First-principles data

Within r²SCANh, triclinic Cu₂CdGeSe₃S (P1) is found to have a conventional cell volume (Z = 1) of 178.0 Å³.